First-principles data

Compound  Symmetry  Functional  Remark  Total magnetic moment [μB per formula unit]
hexagonal Nb₆Sn₅  P6₃/mmc  r²SCAN  -  0.00
cubic Mn₄Pd₄BiSb₃  P4̄3m  r²SCAN  another spin order may be lower  16.78
stibnite-type BiSbSe₃  -  r²SCAN+rVV10  -  0.00
CuCrO2  R-3m  SCAN  in its own antiferromagnetic order  0.00
orthorhombic HfTi₂O  Cmmm  r²SCAN  -  0.00
cubic NpSn₃  Pm3̄m  r²SCAN  -  0.00
orthorhombic MnCo₃B₂  Fmm2  PBEsol  -  5.07
monoclinic Ag₂Mg₃(AsO₄)₃  C2/c  r²SCAN  -  0.00
Zr9C6As4  R-3m  r²SCAN  -  0.00
Cs2P3  Fmmm  LAK  -  0.00
monoclinic MnAuSe₄  P2/m  r²SCAN  the magnetic order is undecided  4.00
tetragonal SrRhSn₃  I4mm  r²SCAN  -  0.00
orthorhombic Ba₂AsVO₆  Amm2  HSE06  doubtful: the k-mesh, or the interpolation on it, may be too coarse; another spin order may be lower  0.8
tetragonal NiCo₂In₃  P4/mmm  HSE12s  another spin order may be lower  3.85
orthorhombic BaTi₂Ge₂Te₃  Cmcm  r²SCAN  -  0.00
Y3Co7Pt2  R-3m  HSE06  another spin order may be lower  11.97
monoclinic FePd₆Zn₅  C2/m  optB88-vdW  other calculations of this phase find no net moment  3.40
tetragonal Y₂NiSiO₆  P4/mmm  PBE  another spin order may be lower  0.58
tetragonal Hf₂Mn  I4/mcm  r²SCAN+rVV10  -  0.00
PbSc2I2  R-3m  r²SCAN+rVV10  -  0.00
tetragonal TiFePt₂  I4/mmm  r²SCAN  -  2.69
monoclinic Ni₂Si(P₂O₇)₂  C2/c  r²SCAN+U  -  0.00
trigonal Mn₂RuPd₆Pt₃  P3̄m1  r²SCAN  -  13.44
orthorhombic Pt₂Co₃Rh  Pmm2  WC  another spin order may be lower  6.90